Ca1 Sr2 Zn1 in No. 99 was studied in DFT-PBEsol, where its intrinsic resistivity at 300 K equals 26.6 micro-ohm cm.
Within DFT (r2SCAN), Cu2 Rh1 Zn3 in No. 123 is found to have an intrinsic resistivity at 300 K of 6.9 micro-ohm cm.
Co5 Ir1 Nb2 in No. 38 was studied in DFT-PBEsol, where its intrinsic resistivity at 300 K equals 14.1 micro-ohm cm.
Within DFT (r2SCAN), CsCl-type ZrRu is found to have an intrinsic resistivity at 300 K of 6.1 micro-ohm cm.
Within DFT-PBEsol, MnCu3 in Pm-3m is found to have an intrinsic resistivity at 300 K of 15.0 micro-ohm cm.
Within DFT (r2SCAN), NbS (niobium monosulfide) in No. 187 is found to have an intrinsic resistivity at 300 K of 18.0 micro-ohm cm.
Cd1 Mg2 Ru1 in No. 44 was studied in DFT-PBEsol, where its intrinsic resistivity at 300 K equals 17.8 micro-ohm cm.
Within PBEsol + SOC, Au1 In2 Mg4 in No. 139 is found to have an intrinsic resistivity at 300 K of 8.7 micro-ohm cm.
Within DFT (r2SCAN), Al4 Ga1 Ti5 in No. 123 is found to have an intrinsic resistivity at 300 K of 18.0 micro-ohm cm.
B2 C2 Sm1 in No. 127 was studied in DFT (r2SCAN), where its intrinsic resistivity at 300 K equals 16.0 micro-ohm cm.
Within PBEsol + SOC, S6 Sn1 Ta3 in No. 193 is found to have an intrinsic resistivity at 300 K of 55.0 micro-ohm cm.
Hf2TlC MAX phase was studied in DFT (r2SCAN), where its intrinsic resistivity at 300 K equals 12.0 micro-ohm cm.